Simulation summary

## Ag3Ga2In2 in C2/m
DFT-r2SCAN results
conventional cell volume (14 atoms): 281.7 Å³

## CGe3Si3Sn in Amm2
DFT-PBEsol results
conventional cell volume (Z = 2): 314.9 Å³

## Ag2Al7 in P-31m
EAM (force field) results
conventional cell volume (9 atoms): 149.9 Å³
volume per atom: 16.66 Å³

## Fe2P-type GePt2
PET-OMAD-S (machine-learned potential) results
conventional cell volume (9 atoms): 136.6 Å³

## NaTe in Cmcm
r2SCAN+rVV10 results
conventional cell volume (16 atoms): 509.1 Å³
volume per atom: 31.82 Å³

## BiCa2OSbSr2 in I4mm
DFT-PBEsol results
conventional cell volume (14 atoms): 383.5 Å³

## spinel cadmium gallate in Fd-3m
DFT-r2SCAN results
conventional cell volume (56 atoms): 639.0 Å³
volume per atom: 11.41 Å³

## GeN4Si2 in P21/m
DFT-r2SCAN results
conventional cell volume: 154.1 Å³
number of formula units Z: 2

## tetradymite-type Sb2SeTe2
PBE+D3(BJ) results
conventional cell volume (hexagonal axes, 15 atoms): 444.7 Å³

## BaPtPb3 in I4mm
BEEF-vdW results
conventional cell volume: 319.7 Å³
number of atoms in the cell: 10

## anatase (titanium dioxide)
PET-MAD-S 1.6 (machine-learned potential) results
conventional cell volume: 136.0 Å³
number of formula units Z: 4
volume per atom: 11.34 Å³

## rock-salt InN in Fm-3m
DFT (LDA) results
conventional cell volume (Z = 4): 98.14 Å³

## Au2Ge in Fd-3m
DFT-r2SCAN results
conventional cell volume: 471.9 Å³
number of atoms in the cell: 24

## MoN2V in Pmm2
DFT-PBEsol results
conventional cell volume (4 atoms): 36.63 Å³

## Al2AsP in P-4m2
r2SCAN+D3(BJ) results
conventional cell volume: 85.60 Å³
number of formula units Z: 1

## Pb3Sn3Zr10 in P-62m
DFT-r2SCAN results
conventional cell volume: 371.0 Å³
number of formula units Z: 1

## GePa2S in I41/amd
DFT-r2SCAN results
conventional cell volume: 367.2 Å³
number of atoms in the cell: 16

## BaO6SrTh2 in Pmc21
DFT-r2SCAN results
conventional cell volume: 352.4 Å³
number of atoms in the cell: 20

## As2BeK2Rb2 in R-3m
DFT-HSE06 results
conventional cell volume (hexagonal axes, 21 atoms): 775.1 Å³

## CaTi2Se5 in C2
MACE-MPA-0 (machine-learned potential) results
remark: doubtful: it relaxed to a cell whose proportions differ from the given one's by over 8%
conventional cell volume: 1221 Å³
number of formula units Z: 6
volume per atom: 25.44 Å³

## Zr4V2C3 in P31m
DFT-r2SCAN results
conventional cell volume (Z = 1): 134.8 Å³

## BaMg2Zn2 in C2/m
DFT-PBEsol results
conventional cell volume: 259.8 Å³
number of atoms in the cell: 10

## rock-salt calcium sulfide in Fm-3m
HSE06+D3 results
conventional cell volume (Z = 4): 176.1 Å³
volume per atom: 22.01 Å³

## BaH5Na2Rb in Amm2
DFT-r2SCAN results
conventional cell volume (Z = 2): 323.5 Å³